According to HSE06, the neutral V_W defect (site 2 of 2) in TaNb3W2C3 in #156 (supercell size: 36 atoms, reference: pure elements) (remark: doubtful: it includes the strain energy of another functional's geometry) has a defect formation enthalpy ΔHf of 3.91 eV.
According to r²SCAN with HSE06 band edges, O on N's site in Si2ON2 in Cmc21 (in the growth that favours it most) (remark: further charges may be stable) has an energy of formation for net charge +1 with the electron chemical potential at the VBM of -1.96 eV, an energy of formation for net charge 0 with the electron chemical potential at the VBM of 2.67 eV and an energy of formation for net charge -1 with the electron chemical potential at the VBM of 7.21 eV.
According to PBEsol, C15 TiCo2 (remark: without LO-TO splitting) has a highest Γ-point phonon frequency of 393 cm^-1.
According to r²SCAN+rVV10, BaCeCuTeS2 in #63 has a hull distance of 54 meV per atom, an atomization energy per atom of 4.99 eV atom⁻¹, a density of 5.13 g/cm^3 and a ΔEf with SOC of -1.755 eV atom⁻¹.
At the HSE06 level, Cd4HgS3Te2 in R3m shows a theoretical VBM–CBM gap of 0.35 eV.
According to r2SCAN, AgZnSe2 in #115 has a transparency bandwidth above the lowest plasmon energy of 0.00 eV, a width of the hyperbolic energy window of 0.01 eV, a CIELAB chroma of 29, a lightness in CIE L*a*b* colour space of 30, a red–green coordinate a* of 25 and a b* value of -15.
At the r²SCAN+U level, MgMnTi(PO4)3 in #9 shows a net spin moment of 0.22 μB per atom.
According to r2SCAN, HfTa2 in P63/mmc has a resistivity × MFP, worst axis of 15.8 ×10⁻¹⁶ Ω m².
At the r2SCAN level, Yb2Co12P7 in #174 shows a Co–P nearest-neighbor distance of 2.12 angstrom and an Yb–P nearest-neighbor distance of 2.77 angstrom.
At the r2SCAN level, Sc3RhGa3Ge2 in #189 shows a λ_dip (reflectance) of 390 nm and a dip reflectance of 47 %.
According to r2SCAN, Sr2Pt4In3Sb in P-4m2 has a volume of 23.4 A^3/atom.
According to r²SCAN+U shifted to the HSE06 gap, KTi(SO4)2·H2O in #11 has a refractive index (589 nm, 3° from c) of 1.63, a refractive index along the b axis at 589 nm of 1.66 and a 589 nm index of refraction with vibration direction approximately normal to (100) of 1.67.